First-principles data

Task: estimate the hybrid DFT (HSE06) result for a random mixed crystal of (Y₀.₇₅Sc₀.₂₅)₂O₃ (space group Ia-3).
Answer: calculated band gap with spin-orbit coupling 5.69 eV and calculated least direct gap 5.75 eV

Q: What does r2SCAN+rVV10 give for Cs₂Pu₃Se₆ (space group C2/m)?
A: The calculated band gap with spin-orbit coupling is 0.00 eV.

Task: estimate the DFT (r2SCAN) result for Al₂AuPtTi₂ (space group P-6m2).
Answer: calculated band gap with spin-orbit coupling 0.00 eV

Task: estimate the DFT (r2SCAN) result for S₂SnY₃ (space group Immm).
Answer: calculated band gap with spin-orbit coupling 0.00 eV

Task: estimate the r2SCAN+rVV10 result for GdThTe4 (space group Imm2).
Answer: calculated band gap with spin-orbit coupling 0.00 eV

Q: What does DFT (r2SCAN) give for ordered Ta₀.₅Nb₀.₅Mo (space group Fm-3m)?
A: The calculated band gap with spin-orbit coupling is 0.00 eV.

Task: estimate the hybrid DFT (HSE06) result for HfP₂Yb (space group R-3m).
Answer: calculated band gap with spin-orbit coupling 0.00 eV